Simulation summary

Task: estimate the PBEsol result for NbZrSiC (space group P63mc) (same cell size and shape as ZrNbAlC).
Answer: DOS within ~0.2 eV of E_F 0.412 states/eV per atom

Q: What does r2SCAN+rVV10 with HSE06 band edges give for P42/mnm IrO2(110) on Amm2 BaTiO3(100) (remark: this method failed a lab check: a barrier's change between two metals on one substrate)?
A: The Schottky barrier height for electrons is 1.40 eV and the Schottky barrier height for holes is 2.11 eV.